Simulation summary

K6Nb5V5O28 (Cm) by HSE -> computed band gap 3.93 eV
YPtP (P-6m2) by PBEsol+SOC -> plasma energy (a) 4.3 eV, plasma energy (c) 4.3 eV